Hf7Ni6 [R-3m] by SevenNet-l3i5 (machine-learned potential) -> volume 16.5 Å³ per atom
tetragonal MoTaC [P4/nmm, No. 129] by DFT (r2SCAN) -> phonon energy below which half of the resistivity at 77 K lies 12 meV
rhombohedral ordered Sr0.5Ca0.5Y2S4 [R3m, No. 160] by r2SCAN+rVV10 -> electron density of states mass 1.0 m_e, effective density of conduction states at 300 K 2.6e+19 per cm³, distance to the next conduction band 0.00 eV, hole mass 1.7 m_e, hole density of states mass 5.2 m_e, effective density of valence states at 300 K 2.9e+20 per cm³
monoclinic SbTeI [C2/m, No. 12] by r2SCAN+D4 -> magnetic moment 0.00 μB per atom